First-principles data

IrRhSrGe2 (space group I-4m2) | LAK | cell volume (Z = 2): 197.8 Å³
ScZr3Co2 (space group Cmme) | DFT (r2SCAN) | cell volume: 446.9 Å³ | number of atoms in the cell: 24
NbLi3Te4 (space group P-43m) | DFT (r2SCAN) | cell volume (Z = 1): 292.2 Å³ | volume per atom: 36.52 Å³
TiRu5Si4 (space group P4/mmm) | DFT (r2SCAN) | cell volume (10 atoms): 127.6 Å³
Mn4O8H3 (space group Cm) | r²SCANh | cell volume (30 atoms): 255.0 Å³
SiI3 (space group R-3) | rev-vdW-DF2 | cell volume (hexagonal axes, Z = 6): 976.1 Å³
PtCoSi2 (space group Pmc21) | DFT (r2SCAN) | cell volume: 105.6 Å³ | number of atoms in the cell: 8
Ta2MgBa3O9 (space group P-3m1) | PBE0 | cell volume: 204.8 Å³ | number of atoms in the cell: 15
InB3N4 (space group Cm) | MACE-MPA-0 (machine-learned potential) | cell volume (Z = 2): 178.0 Å³ | volume per atom: 11.13 Å³
C10H12O8 (space group P-1) | rVV10 | cell volume: 281.4 Å³ | number of formula units Z: 1
spinel Rh2MgO4 (space group Fd-3m) | r²SCAN+rVV10 | cell volume (56 atoms): 619.4 Å³ | volume per atom: 11.06 Å³
NbAsS2 (space group P-3m1) | DFT (r2SCAN) | cell volume (Z = 2): 173.3 Å³
Ti4Ge2N7 (space group P-3m1) | DFT (r2SCAN) | cell volume: 137.0 Å³ | number of atoms in the cell: 13
Co2CdMgLi4N4 (space group Pm) | SOGGA (remark: not the ground state) | cell volume (12 atoms): 117.9 Å³
Ga2AlLi3O6 (space group Cm) | MACE-MPA-0 (machine-learned potential) | cell volume: 263.7 Å³ | number of formula units Z: 2 | volume per atom: 10.99 Å³
CdSr4S5 (space group I4/m) | PET-MAD-S 1.6 (machine-learned potential) | cell volume: 522.1 Å³ | number of formula units Z: 2